DFT results

Calculations on orthorhombic TaNb3C4 (Cmmm, No. 65) with DFT-PBEsol yield a magnetic moment per atom of 0.0 Bohr magnetons per atom.
With DFT-r2SCAN, we obtain for a random alloy of Ge0.881Si0.119O2 (P42/mnm, No. 136) a formation energy from the elements of -1.9 eV/atom.
With DFT-r2SCAN, we obtain for orthorhombic Y2ScPdGa3Ge2 (Amm2, No. 38) a real permittivity ε′ at 633 nm of 5.1 and an ε_2 at 633 nm of 23.
Calculations on amorphous Al92Hf8 oxynitride with 50% N with r²SCAN+rVV10 (remark: a learned potential made the glass) yield an electronic dielectric constant of 3.74 and a static dielectric constant of 10.2.
With DFT (LDA), we obtain for hexagonal Na2AgAuSe2 (P-6m2, No. 187) a lowest Γ-point phonon frequency excluding acoustic modes (imaginary reported as negative) of -53.38 cm^-1.
With HSE06+SOC, we obtain for holes in orthorhombic YBO3 (Cmcm, No. 63) a maximum PF/τ at 300 K of 19 ×10¹⁰ W/(m K² s), a maximum PF/τ at 600 K of 32 ×10¹⁰ W/(m K² s) and a maximum PF/τ at 900 K of 36 ×10¹⁰ W/(m K² s).
Calculations on monoclinic SrIn2Si2O8 (P21/c, No. 14) with DFT-r2SCAN yield a number of electrons in occupied 2p states per O atom of 5.1 and a centre of gravity of the occupied O 2p states with respect to the top of the valence band of -2.26 eV.
With DFT-r2SCAN, we obtain for tetragonal Zr2PtGa2 (P4/mbm, No. 127) a Zr 4d partial density of states at the Fermi level per eV per Zr atom of 0.57, a Pt 5d partial density of states at the Fermi level per eV per Pt atom of 0.14, a Ga 4s partial density of states at the Fermi level per eV per Ga atom of 0.010 and a Ga 4p partial density of states at the Fermi level per eV per Ga atom of 0.11.
With DFT-HSE06, we obtain for orthorhombic Zr4TeS3 (Pmm2, No. 25) an electronic DOS in a window of about ±0.4 eV centered on the Fermi energy of 0.346 states/eV per atom, an arithmetic mean of the Voigt and Reuss shear moduli of 81.01 GPa, a Young's modulus (Voigt–Reuss–Hill average) of 201.0 GPa, a max. Γ phonon freq. (computed cell) of 351.3 cm^-1, a Hill-averaged Poisson ratio of 0.241 and a longitudinal sound velocity v_l (polycrystalline) of 6.074 km/s.
Calculations on tetragonal ZrTe4 (P4/mcc, No. 124) with r²SCAN+rVV10 yield an average volume per atom of 32 Å³/atom.
With DFT-PBEsol, we obtain for trigonal CrCdInF6 (P312, No. 149) a lowest Γ-point phonon frequency excluding acoustic modes (imaginary reported as negative) of 54.03 cm^-1.
Calculations on Al2BAs3 (I-4m2) with DFT-r2SCAN yield an average volume per atom of 20 Å³/atom.